crystal & space group & case & method & remark & result \\
\hline
C$_{20}$H$_{18}$N$_2$O$_8$ & P$\bar{1}$ & - & r2SCAN+rVV10 & - & E$_{hull}$ 225 meV per atom; atomization energy per atom 5.11 eV atom⁻¹; theoretical density 1.57 g/cm^3 \\
Fe1 Mg1 O12 P4 & C2/c & - & r2SCAN+U & - & constant-volume specific heat capacity at 298 K 0.712 kJ/(kg K) \\
Ag1 Br1 Cl1 & Cm & atomically thin sheet, 1 layer & rVV10 & - & energy of cleavage 0.38 J m-2 \\
TaOsTe4 & Pmn21 & - & r2SCAN+rVV10 & - & ΔE$_f$ -0.28 eV atom⁻¹ \\
CaRh$_2$As$_2$ (calcium rhodium arsenide) & P4/nmm & - & r2SCAN & - & (ρλ)_max (worst transport axis) 61.5 ×10⁻¹⁶ Ω m² \\
antiperovskite Sr3PbO & Pm-3m & holes & HSE06+SOC & - & Seebeck coefficient S at room temperature and doping concentration 1e+18 cm⁻³ 92 μV K⁻¹; Seebeck coefficient S at room temperature and doping concentration 1e+19 cm⁻³ 127 μV K⁻¹; Seebeck coefficient S at room temperature and doping concentration 1e+20 cm⁻³ 36 μV K⁻¹ \\
GaTe (gallium telluride) & R3m & free carriers (electrons) & r2SCAN+SOC & The undoped crystal's own electrons and holes change the coefficient by 10 μV/K or more up to 10¹⁸ per cm³ at 600 K and up to 10¹⁹ at 900 K, and the second set's often at heavier doping and lower temperature too. Those values hang on the gap, and on giving electrons and holes the same relaxation time. r2SCAN usually makes a gap too narrow. HSE06 gives these bands a gap of 0.87 eV & maximum power factor divided by relaxation time at 900 K with a Seebeck coefficient magnitude of at least 100 μV/K 44 ×10¹⁰ W/(m K² s) \\
SiAsTe3 & R-3 & temperature: 600, bands: hse06, carriers: holes, doping: 19 & r2SCAN's bands fitted to HSE06's (with spin-orbit coupling) & - & HSE06+SOC band gap of the bands used 1.61 eV \\
MgBeS2 & Cm & electrons & r2SCAN+SOC & - & Seebeck coefficient S at room temperature and doping concentration 1e+18 cm⁻³ -497 μV K⁻¹; Seebeck coefficient S at room temperature and doping concentration 1e+19 cm⁻³ -302 μV K⁻¹; Seebeck coefficient S at room temperature and doping concentration 1e+20 cm⁻³ -128 μV K⁻¹; Seebeck coefficient S at room temperature and doping concentration 1e+21 cm⁻³ -30 μV K⁻¹ \\
AgAuIn2 & Amm2 & on the lattice of AgZnIn2 & optB88-vdW & - & density of states N(E) averaged over approximately E$_F$ ± 0.2 eV 0.348 states/eV per atom \\
K$_2$TlInCl$_6$ (potassium thallium indium chloride) & R3 & - & r2SCAN+rVV10 & - & potassium 3p occupation number per atom 6.0; occupied K 3p band center relative to the valence band maximum -11.96 eV; thallium 6s occupation number per atom 1.9; occupied Tl 6s band center relative to the valence band maximum -2.81 eV; thallium 6p occupation number per atom 0.8; indium 5s occupation number per atom 0.8 \\
Sr-Ag compound SrAg & Pnma & - & r2SCAN & - & plasma frequency along the a axis 3.6 eV; plasma energy ħω_p in the b direction 3.9 eV; c-axis plasma frequency 2.9 eV \\